First-principles data

CsMgAsO$_{4}$ (R$\bar{3}$) was studied in r2SCAN, where its ΔH$_{f}$ equals -2.1 eV/atom.

Ba3SeS2 (C2/c) was studied in HSE06, where its calculated E$_{gap}$ equals 3.0 eV.

Within HSE06, LiMnVF$_{6}$ (P4$_{2}$nm) is found to have a calculated E$_{gap}$ of 3.6 eV.

Within r2SCAN+rVV10, Y$_{8}$Ge$_{3}$Se$_{3}$S (R$\bar{3}$m) is found to have an unscreened plasma energy of the conduction electrons of 2.32 eV, a lowest plasmon energy of 15.80 eV, an α$_{s}$ (opaque sample) of 59 %, a light transmittance τ$_{v}$ of a 10 nm layer of 42 %, a width of the hyperbolic frequency range of 0.00 eV and a mean imaginary dielectric constant ε₂ due to interband transitions at wavelengths of 800 to 2500 nm of 18.

Within r2SCAN with HSE06 band edges, a vacant Cu site (VCu) in Cu$_{2}$CdSnSe$_{2}$S$_{2}$ (C2) (growth conditions giving the lowest defect formation energy) is found to have a formation energy for E$_{F}$ in the middle of the band gap of 0.53 eV.

In the lab, ZnSe (F-43m) shows a band gap of 2.7 eV (bulk). zinc blende ZnSe (F$\bar{4}$3m) was studied in r2SCANh, where its calculated E$_{gap}$ equals 2.5 eV.

Within r2SCAN, VWO$_{4}$ (Pmc2$_{1}$) is found to have a ΔH$_{f}$ of -2.3 eV/atom.

Within r2SCAN, YPdPt$_{6}$Al$_{4}$ (I4/mmm) is found to have a total magnetic moment per atom of 0.0 Bohr magnetons per atom.

CdSiSb2 (I-42d) was studied in PBEsol, where its lowest optical phonon frequency at Γ (imaginary shown as negative) equals 34.27 cm-1, its orientation-averaged phonon thermal conductivity at room temperature equals 5.456 W/m·K, its κ$_{L}$ perpendicular to c at room temperature equals 5.699 W/m·K, its phonon thermal conductivity along the c-axis at room temperature equals 4.970 W/m·K and its lattice thermal conductivity (κ$_{xx}$ + κ$_{yy}$ + κ$_{zz}$)/3 at room temperature with one isotope per element equals 5.537 W/m·K.

Within r2SCAN, orthorhombic ZnGeN2 (Pna21) (temperature: 300) is found to have a r2SCAN-BTE phonon thermal conductivity at room temperature, maximised over all directions of 66.59 W/m·K, a direction-averaged phonon thermal conductivity of the isotopically pure crystal at room temperature from the Boltzmann transport equation with r2SCAN of 68.52 W/m·K, a Γ$_{4ph}$/Γ$_{total}$ of heat-carrying phonons at room temperature (r2SCAN, BTE) of 3.7 %, a r2SCAN BTE mean free path Λ$_{50}$ at 50% thermal conductivity accumulation at room temperature of 465.0 nm, a r2SCAN phonon thermal conductivity in the a direction at room temperature from Boltzmann transport theory of 60.06 W/m·K and a lattice thermal conductivity along the b axis at room temperature (BTE, r2SCAN) of 63.89 W/m·K.

ytterbium oxychloride (R$\bar{3}$m) (T = 300 K) was studied in r2SCAN+rVV10, where its heat-carrier mean free path (median) equals 47 nm, its κ-weighted median phonon speed equals 2.4 km s⁻¹ and its median relaxation time τ of the heat carriers equals 19 ps.

A F-on-O substitution (FO) in SrBi$_{2}$O$_{6}$ (P$\bar{3}$1m) (chemical potential limit: equilibrium with host decomposition phases) was studied in r2SCAN with HSE06 band edges (remark: further charges may be stable), where its defect formation energy at the valence band maximum (q = +1) equals -1.18 eV.

FrK$_{2}$Cu$_{3}$P$_{2}$ (R$\bar{3}$m) was studied in r2SCAN+rVV10, where its electron density-of-states effective mass equals 0.54 m₀, its N$_{c}$ at room temperature equals 9.9e+18 cm^-3, its energy offset of the second conduction band from the first equals 0.45 eV, its hole effective mass m$_{p}$* equals 1.0 m₀, its hole density-of-states effective mass equals 2.0 m₀ and its effective density of states for holes at room temperature equals 7.1e+19 cm^-3.

Cs$_{3}$Eu$_{2}$Cl$_{9}$ (P$\bar{3}$m1) was studied in r2SCAN+rVV10 shifted to the HSE06 gap, where its calculated absorption onset energy minus bandgap equals 0.09 eV, its E$_{onset}$ (direct absorption, α = 10/μm) equals 2.79 eV, its direct contribution to the absorption coefficient at 589 nm equals 0.00 per μm and its ideal solar conversion efficiency of a 0.5 micron thick PV cell without phonon-assisted absorption equals 14.2 %.

Mg$_{30}$MnFeO$_{32}$ (Pmmm) (T = 600 K) was studied in r2SCAN+U, where its κ$_{ph}$ equals 13 W/m·K, its κ$_{L}$ (isotopically pure) equals 14 W/m·K, its κ$_{lat}$ (grain size 100 nm) equals 8.3 W/m·K, its phononic thermal diffusivity equals 3.3 mm²/s, its heat capacity at constant volume (C$_{v}$) equals 4.08 MJ/(m³ K) and its heat-capacity-weighted anharmonic linewidth (% of frequency) equals 2.3.

Gd$_{2}$PdSi$_{3}$ (P6/mmm) was studied in r2SCAN, where its magnetization equals 0.72 T and its spin polarization at E$_{F}$ equals 1 %.

AgMo$_{3}$O$_{6}$(PO$_{4}$)$_{2}$ (P2$_{1}$/m) was studied in r2SCAN+U, where its effective hole mass parallel to b equals 2.0 m₀, its hole effective mass at 6° from the normal to the bc plane equals 18 m₀ and its m$_{h}$ at 6° to [001] equals 29 m₀.

Within r2SCAN, Ti$_{2}$S (Pnnm) is found to have an RMS atomic displacement (Ti, a axis, 298 K) of 0.063 Å, a b-axis RMS displacement of Ti at 298 K of 0.063 Å, a u$_{rms}$,∥c(Ti, 298 K) of 0.063 Å, an RMS atomic displacement (S, a axis, 298 K) of 0.063 Å, a b-axis RMS displacement of S at 298 K of 0.067 Å and a u$_{rms}$,∥c(S, 298 K) of 0.061 Å.

Within HSE06+SOC, electrons in CsClO4 (Pnma) is found to have a maximum power factor divided by relaxation time at room temperature of 3.0 ×10¹⁰ W/(m K² s), a maximum power factor divided by relaxation time at 600 K of 8.3 ×10¹⁰ W/(m K² s) and a maximum power factor divided by relaxation time at 900 K of 15 ×10¹⁰ W/(m K² s).

Within HSE06, 9R-cesium nickel fluoride is found to have a calculated E$_{gap}$ of 6.1 eV.

Within r2SCAN, Ca3UNp2N6 (C2/m) is found to have a U 6d orbital occupancy per atom of 1.9, a normalized first moment of the occupied U 6d projected density of states about E$_{F}$ of -3.77 eV, a U 5f orbital occupancy per atom of 2.6, a normalized first moment of the occupied U 5f projected density of states about E$_{F}$ of -1.77 eV, a Np 6d orbital occupancy per atom of 1.7 and a normalized first moment of the occupied Np 6d projected density of states about E$_{F}$ of -3.53 eV.

Within r2SCAN, Zr$_{3}$Au$_{2}$Al$_{4}$ (C2/m) is found to have a compression modulus of 129 GPa.

LaMg$_{2}$Ni (Cmcm) was studied in r2SCAN, where its frequency of the highest phonon mode equals 266 cm-1, its phonon band centre equals 155 cm-1, its T$_{D}$ derived from the average phonon frequency equals 297 K, its largest gap in the vibrational density of states (VDOS) equals 31 cm-1, its zero-point vibrational energy (ZPVE) equals 28.8 meV per atom and its constant-volume specific heat capacity at 298 K equals 0.383 J/(g K).

Within r2SCAN, ZrTiZnGa (I$\bar{4}$m2) is found to have an atomic volume of 17 Å³/atom.

Within PBEsol, BaCu$_{2}$S$_{2}$ (I4$_{1}$/amd) is found to have an orientationally averaged electronic relative permittivity ε$_{r}$,∞ of 6.227, an orientationally averaged refractive index in the long-wavelength limit of 2.495 and a lowest optical phonon frequency at Γ (imaginary shown as negative) of 21.81 cm-1.

Within r2SCAN, ScNiAl (Pnma) is found to have a mean atoms-in-molecules (AIM) charge on Sc of 1.51 e, a mean atoms-in-molecules (AIM) charge on Ni of -2.57 e and a mean atoms-in-molecules (AIM) charge on Al of 1.06 e.

Within r2SCAN, a (103) slab of Cd$_{3}$BeSe$_{4}$ (I$\bar{4}$2m) is found to have an E$_{surf}$ of 0.5 J/m2.

Within r2SCAN+rVV10, Pm-3m AuZn(110) on P6/mmm SrPd5(10-10) is found to have a work per unit area to separate the interface into two free surfaces of 3.12 J/m2, a minimum atom–atom distance between film and substrate of 2.39 Å and a contact potential difference Φ(AuZn) − Φ(SrPd$_{5}$) of -0.413 eV.

Within r2SCAN+U, iron antimonate (Cmmm) (T = 600 K) is found to have a 50% quantile of the κ$_{L}$-weighted phonon frequency distribution for a 100 nm grain size of 134 cm-1 and a 90% quantile of the κ$_{L}$-weighted phonon frequency distribution for a 100 nm grain size of 329 cm-1.

Within r2SCAN, ZnGaAlS$_{4}$ (I$\bar{4}$) is found to have a root-mean-square displacement of Zn along one axis at 298 K of 0.103 Å, a root-mean-square displacement of Ga along one axis at 298 K of 0.093 Å, a root-mean-square displacement of Al along one axis at 298 K of 0.089 Å and a root-mean-square displacement of S along one axis at 298 K of 0.093 Å.

Holes in RhB (P63/mmc) was studied in r2SCAN+SOC (remark: The undoped crystal's own electrons and holes change the coefficient by 10 μV/K or more up to 10²¹ per cm³ at 300 K, up to 10²¹ at 600 K and up to 10²¹ at 900 K, and the second set's often at heavier doping and lower temperature too. Those values hang on the overlap, and on giving electrons and holes the same relaxation time. r2SCAN can close a real gap. HSE06 gives these bands no gap), where its S (600 K, doping 1e+18 cm⁻³) equals 0 uV/K, its S (600 K, doping 1e+19 cm⁻³) equals 0 uV/K, its S (600 K, doping 1e+20 cm⁻³) equals 0 uV/K and its S (600 K, doping 1e+21 cm⁻³) equals 0 uV/K.

Mg$_{6}$SbAsN$_{2}$ (Fm$\bar{3}$m) was studied in HSE06, where its hole Fermi surface complexity factor (HSE06) equals 1.9, its minimum effective mass of holes over all directions at the HSE06 level equals 0.42 m₀, its largest principal hole effective mass (HSE06) equals 0.42 m₀, its minimum vertical separation between the two highest valence bands near the VBM (HSE06) equals 0.00 eV, its assured N$_{v}$*K* for holes (HSE06) equals 1.9 and its assured HSE06 hole DOS effective mass equals 0.65 m₀.